First-principles data

| Crystal | Space group | Case | Theory | Remark | Result |
|---|---|---|---|---|---|
| Zr₅₁Ca₂₈Ti₁₆P₅ metallic glass (at.%) | - | - | DFT-r2SCAN | a learned potential made the glass; the alloy has partly unmixed | mass density ρm 4.20 g/cm³ |
| Br₆HgRbSc (112̄0) | P312, No. 149 | 14.1 Å film | optPBE-vdW | - | surface EA 4.67 eV |
| Pb2ScO3F | P4/nmm | - | WC | - | computed Eg 2.10 eV |
| Al₅Cr₂Hf | I4/mmm, No. 139 | - | DFT-r2SCAN | - | mean imaginary dielectric constant ε₂ due to interband transitions at wavelengths of 800 to 2500 nm 33 |
| BaS₃Sn | Pnma, No. 62 | - | DFT-HSE06 | - | computed lowest direct bandgap 1.93 eV; computed Eg (with SOC) 1.68 eV |
| ZnTaAsO6 | P2/m | - | DFT-r2SCAN | - | E_f -2.00 eV per atom |
| Cr₂Rb₂Se₄Zn | P4₂/nnm, No. 134 | - | r²SCAN+rVV10 | - | E_f -0.91 eV per atom |
| CoMoTiV | P4mm, No. 99 | - | HISS | - | DOS near EF (about ±0.4 eV) 0.422 states/eV per atom |
| ordered Mg₀.₄Cd₀.₄Hg₀.₂S (010) | Cm, No. 8 | 4.1 Å film | DFT-r2SCAN | - | VBM depth below vacuum 6.42 eV |
| BeCMg | P4/nmm, No. 129 | - | r²SCAN+rVV10 | - | computed Eg 1.76 eV |
| Cu₃NiPt₂ (001) | I4₁/amd, No. 141 | 5.5 Å film | DFT-PBEsol | - | E_vac − EF 5.35 eV |
| BBaF₃O | P2₁/c, No. 14 | - | DFT-r2SCAN | - | total (electronic + ionic) dielectric constant 8.8 |
| MnPtF6 | R-3 | at 600 K | r²SCAN+U | - | cubic force at classical thermal amplitudes (% of harmonic) 26; percent of heat-carrying phonon scattering due to four-phonon processes 20; coherences' conductivity κC as a percentage of total lattice thermal conductivity 14 |
| Co₂Pt | C2/m, No. 12 | - | PBEsol+DMFT | - | max. long-lived d moment (PM state) 1.015 μB; largest instantaneous d-shell magnetic moment 1.709 μB; quasiparticle mass renormalisation 2.445 |
| Br₆GdLiRb₂ | Fm3̄m, No. 225 | - | DFT-HSE06 | - | computed lowest direct bandgap 5.09 eV |
| ordered Mg₀.₅Cd₀.₅S (100) | Pna2₁, No. 33 | 7.1 Å film | HSEsol | - | computed Eg 3.36 eV |